compound & space group & method & remark & result \\
\hline
TaNbAgCl12 & P1 & HSE06+D3(BJ) & - & volume of the unit cell (Z = 1) 373.7 Å³ \\
Hf$_2$SiC & P6$_3$/mmc & DFT-r2SCAN & - & conventional cell volume 123.6 Å³; number of formula units Z 2 \\
Sr$_3$NbZr$_2$O$_9$ & P4/mmm & DFT-PBE & - & conventional cell volume 212.6 Å³; number of atoms in the cell 15 \\
Sn$_3$C$_6$Si & R3m & PET-OMat-S (machine-learned potential) & - & unit cell volume (hexagonal axes, 30 atoms) 398.3 Å³ \\
AuSbS$_3$ & Cmc2$_1$ & r2SCAN+D3(BJ) & - & volume of the conventional unit cell 487.3 Å³; number of formula units Z 4; volume per atom 24.37 Å³ \\
Al$_3$Fe & Pm$\bar{3}$m & rev-vdW-DF2 & doubtful & cell volume V 54.13 Å³; number of atoms in the cell 4 \\
YAl5N6 & P2/m & PET-OMAD-S (machine-learned potential) & - & unit cell volume (Z = 1) 112.3 Å³; volume per atom 9.360 Å³ \\
LiBO$_2$ & Pna2$_1$ & DFT-HSE06 & - & unit cell volume 114.2 Å³; number of formula units Z 4 \\
Tl$_2$Cu$_2$SnS$_4$ & Ibam & B3LYP & - & volume of the conventional unit cell (Z = 4) 913.0 Å³ \\
La$_3$Tb & I4/mmm & DFT-r2SCAN & - & cell volume V 287.4 Å³; number of formula units Z 2 \\
Cd5SSe4 & R3m & PET-OMat-S (machine-learned potential) & - & volume of the conventional unit cell (hexagonal axes) 873.6 Å³; number of formula units Z 3 \\
InGa$_2$AlO$_6$ & R$\bar{3}$ & SevenNet-l3i5 (machine-learned potential) & - & cell volume V (hexagonal axes) 326.0 Å³; number of atoms in the cell 30 \\